DFT results

crystal; symmetry; system; method; remark; result
AlB2-type chromium diboride; -; (11-20) biaxial strain, ε = +2.25%; r2SCAN; -; lowest zone-center optical phonon frequency (negative if imaginary) 386.6 cm⁻¹
F-43m InSb(110) on Im-3 CoSb3(110); -; -; r2SCAN+rVV10 with HSE06 band edges; -; "VBO (film relative to the substrate) -0.0600 eV; CBO (film relative to the substrate) -0.765 eV"
CuSn2; No. 225; -; PBEsol; -; "Drude ħω_p (rms average over x, y and z) 8.846 eV; direction-averaged resistivity scaling figure of merit (ρ0λ) 8.220 10⁻¹⁶ Ω m²"
Mo2SiAs(10-12); No. 187; -; PBEsol; -; surface energy per unit area 2.34 J/m^2
MnInAlSe4; No. 82; -; r2SCAN+rVV10; -; mean atomic volume 26.4 A^3/atom
YAl3O6; No. 146; -; PBEsol; -; calculated smallest valence-to-conduction band gap at the same k-point 5.004 eV
(Ta2O5)0.316(WO3)0.342(GeO2)0.224(TiO2)0.118 glass; -; -; r2SCAN+rVV10; "a learned potential made the glass; the cells have voids"; "optical dielectric constant 3.85; static dielectric constant (electronic + ionic) 15.9"
Zr2W2C3; No. 166; -; PET-OMat-S (machine-learned potential); -; "VRH shear modulus G 107.5 GPa; Young's modulus (Voigt–Reuss–Hill average) 281.6 GPa; C11 434.6 GPa; C12 118.6 GPa; C13 168.8 GPa; C33 440.4 GPa"
CdMnSn; No. 129; -; LDA (VWN); not the ground state; calculated energy gap 0.00 eV
Hf3Rh2CoAl3; No. 189; -; MS-B86bl; -; heat of formation -0.77 eV per atom
Ba8Bi4O17; P1; holes; HSE06+SOC; -; "Seebeck coefficient at 600 K and a carrier concentration of 1e+18 cm⁻³ 540 μV/K; Seebeck coefficient at 600 K and a carrier concentration of 1e+19 cm⁻³ 341 μV/K; Seebeck coefficient at 600 K and a carrier concentration of 1e+20 cm⁻³ 145 μV/K"
In deposited on Ge(110); -; -; r2SCAN; -; interfacial energy 0.405 J/m^2